Simulation summary

Ag₂C₂O₅ in P1 by r²SCAN → energy above the convex hull 80 meV per atom, cohesive energy E_c 4.85 eV atom⁻¹, density 4.84 g cm⁻³
interface of InAs with In₀.₂₅Al₀.₇₅As₀.₇₅Sb₀.₂₅ on a (001) InAs substrate by HSE06 + SOC → band offset CBM(In₀.₂₅Al₀.₇₅As₀.₇₅Sb₀.₂₅) − CBM(InAs) 0.983 eV, band offset VBM(InAs) − VBM(In₀.₂₅Al₀.₇₅As₀.₇₅Sb₀.₂₅) -0.0494 eV, calculated E_g(InAs) 0.300 eV, calculated E_g(In₀.₂₅Al₀.₇₅As₀.₇₅Sb₀.₂₅) 1.23 eV